Calculated properties

At the r2SCAN level, Cu4Fr5O9 (Immm, orthorhombic) shows a volume of 23.8 Å³ per atom. According to r2SCAN+U, VNaF6 (R-3, rhombohedral) has a mean voltage with Li down to 1.5 V of 2.86 V, a capacity for Li down to 1.5 V of 713 mAh/g and a change of volume with Li down to 1.5 V of 3 %. At the r2SCAN+rVV10 level, Sr2ZrCl8 (C2/c) shows a density of 2.85 g/cm³ and a cohesive energy of 4.39 eV/atom. According to r2SCAN+rVV10, PaBiRb2O6 (Fm-3m, cubic) has a density of 7.49 g/cm³, an energy above competing phases of -35 meV/atom and a cohesive energy of 5.21 eV/atom. According to r2SCAN+rVV10, CaPoF6 (R-3, rhombohedral) has a density of 4.58 g/cm³ and a cohesive energy of 4.29 eV/atom. Experimentally, CoFe (phase not stated) has a band gap of 0 eV (metallic, no gap). According to r2SCAN, alpha′-CoFe has a calculated band gap of 0.00 eV. According to optB88-vdW, CuMgPdSn (F-43m) has a density of states within about 0.2 eV of the Fermi level of 0.255 states/eV per atom and a mean Fermi velocity of 10.89 10⁵ m/s. At the PBEsol level, Ir2NaSi2 (I4/mmm, tetragonal) shows a formation energy of -0.58 eV per atom. At the PBEsol+DMFT at 600 K with a fixed double counting, paramagnetic level, Ni4MnTh (Cmmm, orthorhombic) (double counting: fixed, kelvin: 600) shows a paramagnet's gap by DMFT of 0.0 eV, a paramagnet's largest lasting local moment along one axis by DMFT of 3.3 μB and a largest instantaneous local moment along one axis by DMFT of 3.53 μB. At the r2SCAN level, HfLi2N2 (P6_3mc, hexagonal) shows a density of 7.20 g/cm³ and a cohesive energy of 5.00 eV/atom. At the PBE+D3(BJ) level, a 2D sheet of monoclinic InSe (C2/m, monoclinic) (2L) shows a surface ionization energy of 5.45 eV. At the r2SCAN+rVV10 level, MgCsPo3 (Cmcm, orthorhombic) shows a formation energy of -0.52 eV per atom.